Simulation summary

- Tm4CuAg3Hg2 (Amm2): r2SCAN, with independent particles extinction coefficient k of the film at 365 nm 2.24, 365 nm refractive index (RI) of the film 2.17
- KNi4O8 (I4/m): r2SCAN+U, with independent particles extinction coefficient k of the film at 365 nm 1.79, 365 nm refractive index (RI) of the film 2.40
- Ta2MoCN2 (P3m1): r2SCAN, with independent particles extinction coefficient k of the film at 365 nm 2.22, 365 nm refractive index (RI) of the film 3.97
- ZrNb2C2 (R-3m): r2SCAN, with independent particles extinction coefficient k of the film at 365 nm 2.33, 365 nm refractive index (RI) of the film 2.73